formula, space group, theory, unit cell volume [Å³], number of formula units Z
GeSi3, Fmm2, GFN1-xTB (tight binding), 379.2, 4